formula & symmetry & theory & result \\
\hline
HfSn$_{3}$O$_{8}$ & P2/m, #10 & r²SCAN & unit cell volume (12 atoms) 146.6 Å³ \\
Bi$_{7}$Al$_{16}$AsSe$_{32}$ & I4, #79 & HSEsol & unit cell volume 2966 Å³; number of atoms in the cell 112; volume per atom 26.48 Å³ \\
KAuSnS$_{4}$ & P$\bar{1}$, #2 & r2SCAN+rVV10 & unit cell volume (14 atoms) 427.6 Å³ \\
ZrInSn & Cmcm, #63 & GGA-PBEsol & unit cell volume 264.7 Å³; number of formula units Z 4; volume per atom 22.06 Å³ \\
RuB & I4$_{1}$md, #109 & r²SCAN & unit cell volume (8 atoms) 80.98 Å³; volume per atom 10.12 Å³ \\
NaAg(CN)$_{2}$ & P6$_{3}$/mmc, #194 & r²SCAN & unit cell volume (Z = 2) 206.5 Å³ \\
Nb$_{2}$Cu$_{3}$Ir & P6$_{3}$/mmc, #194 & MACE-MPA-0 (machine-learned potential) & unit cell volume 171.2 Å³; number of atoms in the cell 12 \\
Y$_{3}$AuGa$_{3}$Ge$_{2}$ & P$\bar{6}$2m, #189 & r²SCAN & unit cell volume 183.7 Å³; number of atoms in the cell 9; volume per atom 20.41 Å³ \\